Calculated properties

We ran r²SCAN+U on AlPuF6 (space group Fm-3m, cubic) and found that its μ_0M_s is 0.42 T.
When Mn12Rh4N (space group P2/m, monoclinic) is calculated with DFT-r2SCAN, the μ_0M_s is 0.88 T and the spin polarisation P(E_F) is 5 %.
When Ba13Ca2 (space group P-1) is calculated with DFT-r2SCAN, the μ_0M_s is 0.006 T and the spin polarisation P(E_F) is 7 %.
When Gd5CoSb2 (space group Pnma) is calculated with r²SCAN+rVV10, the μ_0M_s is 2.10 T and the spin polarisation P(E_F) is -16 %.
When Fe5Si (space group P4/mmm, tetragonal) is calculated with DFT-r2SCAN, the μ_0M_s is 2.07 T and the spin polarisation P(E_F) is -23 %.
We ran DFT-r2SCAN on ZrNi12 (space group I4/mmm) and found that its μ_0M_s is 0.47 T and its spin polarisation P(E_F) is -70 %.
When In2UBr4F2 (space group C2/m, monoclinic) is calculated with r²SCAN+rVV10, the μ_0M_s is 0.091 T.
When Ni3Pt4Sb (space group I4/mmm) is calculated with DFT-r2SCAN, the μ_0M_s is 0.31 T and the spin polarisation P(E_F) is -62 %.